Simulation summary

Q: What does r2SCAN and r2SCAN+rVV10 give for Bi$_2$Sb$_2$Te$_3$Se$_3$ [R3m]?
A: The optical dielectric constant is 22.7, the ionic permittivity is 57.4, the refraction index is 4.76, the linear birefringence is 1.151, the R (below E$_g$) is 0.426 and the electronic polarizability is 65.0 Å³ per formula unit.

Q: What does HSE06 hybrid DFT give for RbHf2Br9 [P2/c]?
A: The optical dielectric constant is 3.45, the refraction index is 1.86, the linear birefringence is 0.044, the R (below E$_g$) is 0.090 and the electronic polarizability is 41.6 Å³ per formula unit.

Q: What does HSE06 hybrid DFT give for BaYAgTe$_3$ [P2$_1$/m]?
A: The optical dielectric constant is 7.13, the refraction index is 2.67, the linear birefringence is 0.178, the R (below E$_g$) is 0.207 and the electronic polarizability is 31.9 Å³ per formula unit.

Task: estimate the HSE06 hybrid DFT result for NaYP2O7 (sodium yttrium pyrophosphate) [P2_1].
Answer: optical dielectric constant 2.45, refraction index 1.56, linear birefringence 0.020, R (below E$_g$) 0.048 and electronic polarizability 11.9 Å³ per formula unit